crystal, space group, system, method, remark, result
C6H6CeNO8S, P-1, -, r2SCAN+rVV10, -, bulk modulus 41 GPa
glassy Al₀.₃₈La₀.₃₂Hf₀.₃O₁.₆₅, -, -, r2SCAN+rVV10, a learned potential made the glass, harmonic heat capacity (100 K) 0.153 J/(g K); harmonic heat capacity (150 K) 0.228 J/(g K); harmonic heat capacity (200 K) 0.287 J/(g K); harmonic heat capacity (250 K) 0.332 J/(g K); harmonic heat capacity (300 K) 0.366 J/(g K); harmonic heat capacity (400 K) 0.409 J/(g K)
Cu2CdSiS4, Pmn21, electrons, r2SCAN + spin-orbit coupling, -, Seebeck coefficient at 900 K (doping 1e+18 per cm³) -459 μV/K; Seebeck coefficient at 900 K (doping 1e+19 per cm³) -267 μV/K; Seebeck coefficient at 900 K (doping 1e+20 per cm³) -111 μV/K
InRhCl₆, C2, -, r2SCAN+rVV10, -, "electrons per atom (filled shells, In 5s) 0.9; band centre from the valence band top (filled shells, In 5s) -6.69 eV; electrons per atom (filled shells, In 5p) 1.4; electrons per atom (filled shells, Rh 4d) 7.6; band centre from the valence band top (filled shells, Rh 4d) -2.09 eV; electrons per atom (filled shells, Cl 3p) 5.3"
ordered Ge₀.₃₁₂₅Si₀.₆₈₇₅, P1, "(010) slab, top layer Ge, then Si and Si, from the bulk band edges", r2SCAN meta-GGA, -, surface electron affinity 4.25 eV
GaPCl, R-3m, -, r2SCAN+rVV10, -, energy above hull 36 meV/atom; cohesive energy 3.43 eV/atom; density 3.19 g/cm³
La₂TiVO₆, P2₁/c, -, r2SCAN+U, -, "electrons per atom (filled shells, V 3d) 3.4; band centre from the valence band top (filled shells, V 3d) -1.48 eV; electrons per atom (filled shells, O 2p) 4.9; band centre from the valence band top (filled shells, O 2p) -4.82 eV"
In₁₁VMo₁₂O₄₈, Cmmm, -, HSE06 hybrid DFT, -, calculated band gap 1.94 eV
BaSrMg2F8, I-4, -, r2SCAN meta-GGA, -, largest Pockels coefficient 0.39 pm/V; largest n3r 1.16 pm/V; largest n3r over the permittivity along the field 0.11 pm/V
Rb₂HgBr, Cmcm, -, HSE06 hybrid DFT, -, calculated band gap with spin-orbit coupling 0.00 eV
R-3m Bi(0001) on F-43m SiGe(110), -, -, r2SCAN+rVV10 with HSE06 band edges, this method failed a lab check: a barrier's change between two metals on one substrate, electron barrier 0.823 eV; hole barrier 0.185 eV
Zr₄InN, P2/m, -, r2SCAN meta-GGA, -, reflectance (450 nm) 50 %; reflectance (550 nm) 50 %; reflectance (633 nm) 54 %; reflectance (650 nm) 55 %